r2SCAN+rVV10 run on PdScTe3 [P63/mmc] finished: magnetic moment per formula unit = 0.00 μB
r2SCAN+rVV10 run on CsEuI2Cl [P4/mbm] finished: magnetic moment per formula unit = 0.00 μB